Computed values

We ran r²SCAN+rVV10 on orthorhombic Y3Sb2Se (Immm, No. 71) and found that its G-modulus is 44 GPa and its modulus of elasticity is 110 GPa.
When SrNi3Cu9 (C2/m) is calculated with DFT (r2SCAN), the imaginary part of the interband dielectric function at 3 eV is 11 and the imaginary part of the interband dielectric function at 5 eV is 5.3.
We ran r²SCAN+rVV10 on monoclinic AuAgRb4As2 (C2/m, No. 12) and found that its mean Rb Bader volume is 28.9 Å³, its mean Ag Bader volume is 29.4 Å³, its mean Au Bader volume is 33.5 Å³ and its mean As Bader volume is 37.9 Å³.
We ran r²SCAN+rVV10 with HSE06 band edges on a Li dopant on a Hg site in rhombohedral CdHgTeSe (R3m, No. 160) (at the allowed chemical potentials that minimize its formation energy) and found that its charge-state 0 formation energy (EF at the VB maximum) is 0.48 eV and its charge-state -1 formation energy (EF at the VB maximum) is 0.51 eV.
We ran r²SCAN+rVV10 on Pb3SnGe4Te8 (R3m) and found that its magnetic moment is 0.00 Bohr magnetons per atom.
We ran DFT (r2SCAN) on amorphous W67Si33 (remark: a learned potential made the glass; this method failed its lab check) and found that its total thermal conductivity at 300 K is 4.57 W m⁻¹ K⁻¹, its κel(300 K) is 4.08 W m⁻¹ K⁻¹ and its lattice thermal conductivity at 300 K is 0.49 W m⁻¹ K⁻¹.
We ran DFT (r2SCAN) on GaTaO4 (Pnc2) and found that its Ga phonon band center is 220 cm-1, its Ta phonon band center is 182 cm-1 and its O phonon band center is 476 cm-1.
We ran r²SCAN+rVV10 on CuAu-ordered Ga2SbAs (P-4m2, No. 115) (at a temperature of 300 K) and found that its force from third-order IFCs as % of that from second-order IFCs at classical thermal displacements is 17, its percentage share of four-phonon interactions in the scattering of heat-conducting phonons is 13 and its coherence contribution to lattice thermal conductivity in percent is 0.00.
We ran a dielectric-dependent hybrid with spin–orbit coupling on the junction between Ba0.5Sr0.5Zr0.25Hf0.75O3 and BiScO3, (001) orientation, at the in-plane lattice constant of BiScO3 (remark: this method failed a lab check: barrier for electrons) and found that its conduction band offset Ec(BiScO3) − Ec(Ba0.5Sr0.5Zr0.25Hf0.75O3) is -1.068 eV.
We ran r²SCAN+rVV10 on orthorhombic UCuFrSe3 (Cmcm, No. 63) and found that its electron DOS effective mass is 3.7 m0, its effective density of states in the conduction band at 300 K is 1.8e+20 per cm³, its energy of the next same-spin conduction band above the lowest conduction band is 0.11 eV, its energy offset to the CBM of the other spin channel is 0.98 eV, its effective hole mass is 6.0 m0 and its hole DOS effective mass is 4.7 m0.
When the Gd/InP(100) interface is calculated with r²SCAN with HSE06 band edges (remark: this method failed a lab check: a barrier's change between two contacts on one III–V crystal; this method failed a lab check: a barrier's change between two nitrides or other such compounds on Si or Ge; 4f levels left out), the n-type barrier height is 0.111 eV and the p-type barrier height is 1.22 eV.
When monoclinic GeTeSe (P2_1/m, No. 11) (at a temperature of 300 K) is calculated with r²SCAN+rVV10, the 50% thermal conductivity accumulation frequency at 100 nm grain size is 42 cm-1 and the 90% thermal conductivity accumulation frequency at 100 nm grain size is 108 cm-1.
When a CuZn gate on amorphous HfO2 is calculated with DFT (r2SCAN) (remark: a learned potential made the glass; this method failed a lab check: effective work function on HfO₂), the WF_eff is 3.89 eV.
We ran r²SCAN with HSE06 band edges on a N dopant on a Se site in orthorhombic BeHgSe2 (Pna2_1, No. 33) (under growth conditions most conducive to the defect, on the 4a site at (0.05, 0.6, 0.67)) and found that its formation energy with the Fermi level at midgap is 2.42 eV.
When CrRu2Ir (P4/mmm) is calculated with DFT (r2SCAN), the magnetic moment is 0.19 Bohr magnetons per atom.
We ran DFT (r2SCAN) on a tetragonal ZnCdSi2As4(001) slab (I-4, No. 82) (outermost layer half a plane of As, subsurface ZnSi and, on the other side, outermost layer half a plane of As, subsurface CdSi) and found that its surface energy γ̄ (mean of top and bottom surfaces) is 0.93 J/m², its unoccupied surface-state position below the conduction band edge is 0.45 eV and its mean surface stress (fxx + fyy)/2 (tension positive) is 1.2 N/m.
When orthorhombic SmTaO4 (samarium orthotantalate) (Cmc2_1, No. 36) is calculated with DFT (r2SCAN) (remark: without LO-TO splitting), the highest Γ-point phonon frequency is 848 cm-1.
When mitrofanovite Pt3Te4 is calculated with r²SCAN+rVV10, the E_f is -0.41 eV atom⁻¹.
When triclinic DyNaP2S6 (P-1, No. 2) is calculated with DFT (r2SCAN), the hole mass mh at 5 degrees from [11−1] is 1.1 m0, the hole mass mh at 15 degrees from [111] is 2.5 m0 and the hole mass mh at 13 degrees from [1−10] is 9.3 m0.
When triclinic C8H6ClF3N2O4 (P-1, No. 2) is calculated with r²SCAN+rVV10, the stiffness coefficient c11 is 22.3 GPa, the stiffness coefficient c12 is 4.9 GPa, the stiffness coefficient c13 is 9.4 GPa, the stiffness coefficient c22 is 25.6 GPa, the stiffness coefficient c23 is 14.8 GPa and the stiffness coefficient c33 is 35.3 GPa.
When triclinic C20H16N2O8 (P-1, No. 2) is calculated with r²SCAN+rVV10, the stiffness coefficient c45 is -0.4 GPa, the stiffness coefficient c46 is -1.9 GPa and the stiffness coefficient c56 is -1.5 GPa.
We ran MS1 on tetragonal Ni2PtCoIr4 (P-4m2, No. 115) (superlattice with a 1 + 1 repeat) (remark: doubtful: it includes the strain energy of another functional's geometry) and found that its E_f is 0.03 eV atom⁻¹.
We ran r²SCAN+SOC on Ca2La2Ir (P4/mmm) and found that its electronic DOS in a window of about ±0.4 eV centered on the Fermi energy is 0.894 states/eV per atom.
When cubic W4CaO12 (Im-3m, No. 229) is calculated with DFT (r2SCAN), the magnetic moment is 0.00 Bohr magnetons per atom.